r²SCAN gives orthorhombic PbTi₂O₅ (Pmmn, orthorhombic) a mean electronic permittivity of 4.80, a mean static permittivity of 27.7, a mean polar phonon of 50 meV and a mean phonon of 44 meV. r²SCAN predicts that Sr4Zr4O11 (Pm) has a mean electronic permittivity of 6.63. r²SCAN gives tetragonal MgZrNi₂Bi₂ (I4̄2d, tetragonal) a mean electronic permittivity of 24.70. r²SCAN gives Sr2Nb2O7 (Cmcm) a mean electronic permittivity of 4.51.